CaCo5Si3 (Cmcm, #63)
functional: r2SCAN meta-GGA
net spin moment: 0.55 Bohr magnetons per atom

CuO (cupric oxide) (P4_2/mmc, #131)
functional: r2SCAN meta-GGA
net spin moment: 0.00 Bohr magnetons per atom

Sr3LaCu4O8 (Pmc21)
functional: r2SCAN+U
net spin moment: 0.00 Bohr magnetons per atom

PdB (P2_1/m, #11)
functional: r2SCAN meta-GGA
net spin moment: 0.00 Bohr magnetons per atom